We ran MS-B86bl on the (0001) surface of WNi3 [P63/mmc] (8.4 Å film) (remark: doubtful: it includes the strain energy of another functional's geometry) and found that its surface energy is 2.40 J/m².
We ran r²SCAN on a hexagonal PTi₂(20-21) slab [P-62m, hexagonal] and found that its surface energy is 2.04 J/m².
We ran GGA-PBEsol on a hexagonal Ga₃PdSc₂(10-10) slab [P6₃/mmc, hexagonal] (13.7 Å thick film) and found that its surface energy is 1.33 J/m².
When an orthorhombic AlLa(310) slab [Cmcm, orthorhombic] is calculated with r²SCAN, the surface energy is 1.07 J/m².
We ran r²SCAN on the (0001) surface of RbNb3Mo2O14 [R-3m] (remark: may be polar) and found that its surface energy is 0.64 J/m².
We ran optB88-vdW on a rhombohedral MgO₃Pt(11-20) slab [R3c, rhombohedral] (10.3 Å thick film) (remark: doubtful: it includes the strain energy of another functional's geometry) and found that its surface energy is 2.09 J/m².
We ran r2SCAN+rVV10 on the (010) surface of In5Te3 [Cmcm] and found that its surface energy is 0.37 J/m².
We ran r²SCAN on a trigonal CdHgMg₂Se₄(11-20) slab [P3m1, trigonal] (6.4 Å thick film) and found that its surface energy is 0.39 J/m².
We ran r²SCAN on an orthorhombic B₄V₃(110) slab [Immm, orthorhombic] and found that its surface energy is 3.23 J/m².
When a monoclinic Bi₂K₃O₁₂V₃(110) slab [C2/c, monoclinic] is calculated with r²SCAN, the surface energy is 0.44 J/m².
We ran r²SCAN on a hexagonal LiMnRu₈(0001) slab [P-6m2, hexagonal] and found that its surface energy is 1.01 J/m².
We ran r²SCAN on the (110) surface of Ca6TaO8 [Fm-3m] (ending in half a plane of Ca over 2 O) and found that its surface energy is 0.76 J/m².
We ran r²SCAN on the (110) surface of Sc3SnC [Pm-3m] (ending in half a plane of Sc over ScSnC) and found that its surface energy is 1.77 J/m².
We ran HSE on the (001) surface of VGe2O6 [C2/c] (10.4 Å film) (remark: doubtful: it includes the strain energy of another functional's geometry) and found that its surface energy is 1.37 J/m².
We ran r2SCAN+rVV10 on the (0001) surface of Pt2Te3S [P-3m1] and found that its surface energy is 0.22 J/m².
We ran r²SCAN on an orthorhombic MoO₂(111) slab [Pnma, orthorhombic] and found that its surface energy is 1.23 J/m².
When the (0001) surface of MgAg4Al2 [R-3m] (13.9 Å film) is calculated with HSE (remark: doubtful: it includes the strain energy of another functional's geometry), the surface energy is 0.65 J/m².
When the (40-1) surface of NbW4 [C2/m] is calculated with r²SCAN, the surface energy is 3.28 J/m².
When a monoclinic Al₂Cu₂STe₃(110) slab [C2, monoclinic] is calculated with r²SCAN, the surface energy is 0.39 J/m².
When an orthorhombic CoGeHf(100) slab [Pnma, orthorhombic] (16.0 Å thick film) is calculated with r²SCAN, the surface energy is 2.30 J/m².
We ran r²SCAN on the (010) surface of Li3AsO4 [Pmn21] and found that its surface energy is 0.54 J/m².
When the (11-20) surface of Cr2Ru3Al [P-3m1] is calculated with r²SCAN, the surface energy is 2.54 J/m².
When an orthorhombic AlCuNi₂(110) slab [Pmmm, orthorhombic] (8.2 Å thick film) is calculated with GGA-PBEsol, the surface energy is 1.86 J/m².
When a monoclinic BaBi₂(001) slab [P2₁/m, monoclinic] (outermost layer Bi, subsurface Ba) is calculated with r2SCAN+rVV10, the surface energy is 0.66 J/m².
We ran r²SCAN on a monoclinic Ba₆OSi₂(001) slab [P2₁/c, monoclinic] (outermost layer half a plane of O, subsurface 2 Ba) and found that its surface energy is 0.42 J/m².
We ran r2SCAN+U on a monoclinic As₂BaMnO₈(112) slab [C2/m, monoclinic] and found that its surface energy is 0.75 J/m².
When a tetragonal B₁₈Ba₂Sr(113) slab [P4/mmm, tetragonal] (outermost layer 9 B, subsurface Ba₂Sr) is calculated with r²SCAN, the surface energy is 1.96 J/m².
We ran r2SCAN+rVV10 on an orthorhombic Ag₂S₂SiTe(100) slab [Imm2, orthorhombic] and found that its surface energy is 0.40 J/m².
We ran r²SCAN on an orthorhombic BNbRu(001) slab [Pmma, orthorhombic] (outermost layer B, subsurface 2 Ru) and found that its surface energy is 3.13 J/m².
When a cubic In₅Lu₃O₁₂(110) slab [Ia-3d, cubic] is calculated with r²SCAN, the surface energy is 1.46 J/m².
When a trigonal CaIr₂P₂(10-12) slab [P3₂21, trigonal] is calculated with r²SCAN, the surface energy is 1.41 J/m².
We ran r2SCAN+rVV10 on the (10-12) surface of TlSn2Se3 [P-3m1] and found that its surface energy is 0.32 J/m².